AgO8SrW2 [P-1, #2]; DFT (r2SCAN); mean Bader basin volume V_Bader of Ag 17.3 Å³; mean Bader basin volume V_Bader of Sr 17.3 Å³; mean Bader basin volume V_Bader of W 9.2 Å³; mean Bader basin volume V_Bader of O 14.4 Å³